ordered GeS₀.₂₅Se₀.₇₅ (P4/mmm) by LDA => unit cell volume 162.7 Å³, number of atoms in the cell 8
Ta4NbFe (C2/m) by HSE06 => conventional cell volume (12 atoms) 205.7 Å³
V₅RuSi₂ (P4̄m2) by r2SCAN => unit cell volume 101.5 Å³, number of atoms in the cell 8
K2MnCoF6 (P4/mmm) by PBEsol (remark: not the ground state) => unit cell volume (10 atoms) 137.4 Å³
sodium lutetium sulfide (NaLuS₂) (R3̄m) by HSE06 => volume of the unit cell (hexagonal axes, Z = 3) 264.6 Å³, volume per atom 22.05 Å³
MgZnGe₂As₄ (I4̄) by r2SCAN+rVV10 => cell volume V 373.6 Å³, number of formula units Z 2
Li₃PaPu₂S₆ (C2/m) by r2SCAN => conventional cell volume (Z = 2) 516.5 Å³
Co₂AgPd (P6̄m2) by EAM (force field) => volume of the conventional unit cell 164.7 Å³, number of formula units Z 3, volume per atom 13.72 Å³
TlZr₂AsSe₂ (P6̄m2) by r2SCAN+rVV10 => cell volume 145.0 Å³, number of atoms in the cell 6
copper(II) sulfide (CuS) (P6₃mc) by PBEsol => unit cell volume 269.3 Å³, number of formula units Z 8
tungsten tetrachloride (WCl₄) (C2/m) by r2SCANh => unit-cell volume 496.4 Å³, number of atoms in the cell 20
CuAg₅Ga₄ (C2/m) by r2SCAN => cell volume V 337.2 Å³, number of atoms in the cell 20, volume per atom 16.86 Å³
CdHg2Te3 (Imm2) by LDA => unit cell volume (12 atoms) 405.7 Å³
Mg₂Al (P6̄2m) by PBE => unit cell volume (9 atoms) 185.6 Å³, volume per atom 20.62 Å³
Cu2InGaTe2Se2 (Fmm2) by SevenNet-l3i5 (machine-learned potential) => unit cell volume 852.5 Å³, number of formula units Z 4, volume per atom 26.64 Å³
CsRbF₄ (C2/m) by PBEsol => cell volume V 226.0 Å³, number of formula units Z 2
tin(II) bromide iodide (SnIBr) (Pnma) by r2SCAN => conventional cell volume 441.5 Å³, number of atoms in the cell 12
TaIr (P4/mmm) by r2SCAN => unit-cell volume 31.66 Å³, number of atoms in the cell 2
BaCaN2H2 (I4/mcm) by HSE06 => conventional cell volume 327.4 Å³, number of formula units Z 4, volume per atom 13.64 Å³
K3La2YSe6 (C2/m) by r2SCAN+rVV10 => cell volume V (24 atoms) 737.5 Å³, volume per atom 30.73 Å³
Ti₄Pt₃NiSi₈ (Pm) by PBE => unit cell volume (16 atoms) 245.6 Å³
Nb₂ON₂F (P1̄) by r2SCAN => volume of the unit cell 132.7 Å³, number of atoms in the cell 12
HfZr2Rh3Bi3 (Imm2) by r2SCAN+D4 => volume of the conventional unit cell (Z = 2) 389.7 Å³
rocksalt zinc oxide (Fm3̄m) by PBE => volume of the conventional unit cell (8 atoms) 82.06 Å³
Sc3HfCd4 (P4/mmm) by HSE03+SOC => volume of the unit cell 174.5 Å³, number of atoms in the cell 8
Tc₂Al₃ (P3̄m1) by r2SCAN => cell volume V 82.30 Å³, number of formula units Z 1, volume per atom 16.46 Å³
NaLa₃GeS₇ (P6₃) by r2SCAN => conventional cell volume (24 atoms) 559.2 Å³, volume per atom 23.30 Å³
CaScCF (P21/m) by r2SCAN => conventional cell volume (Z = 2) 141.0 Å³
lithium zinc germanate (Li₂ZnGeO₄) (I4̄2m) by HSE06 => conventional cell volume 171.5 Å³, number of atoms in the cell 16, volume per atom 10.72 Å³
face-centered cubic thorium by r2SCAN+rVV10 => conventional cell volume (4 atoms) 125.3 Å³, volume per atom 31.33 Å³
WRuO4 (P-421m) by PBEsol => unit-cell volume (Z = 2) 128.4 Å³, volume per atom 10.70 Å³
potassium fluoride (KF) (P6₃/mmc) by PBEsol => unit cell volume (Z = 2) 91.03 Å³